Calculated properties

compound	symmetry	functional	result
SrRh4P3	#123	SOGGA	volume of the unit cell (8 atoms) 127.7 Å³
Ni7Ge	Cmmm	r2SCAN	cell volume V (Z = 2) 172.8 Å³; volume per atom 10.80 Å³
PdNi2Al3	P4/mmm	OFR2	conventional cell volume 74.91 Å³; number of atoms in the cell 6
BaCa2CuSnSiO8	#143	MACE-MPA-0 (machine-learned potential)	cell volume V (Z = 1) 196.7 Å³
MgCrO4	#167	r2SCAN	cell volume V (hexagonal axes, Z = 18) 1475 Å³; volume per atom 13.66 Å³
Pb7C2	#166	r2SCAN	unit cell volume (hexagonal axes, Z = 3) 698.8 Å³
Pb3SnO6	#148	MACE-MPA-0 (machine-learned potential)	cell volume V (hexagonal axes) 452.1 Å³; number of formula units Z 3; volume per atom 15.07 Å³
TlCdScF6	#74	r2SCAN	unit-cell volume 669.2 Å³; number of atoms in the cell 36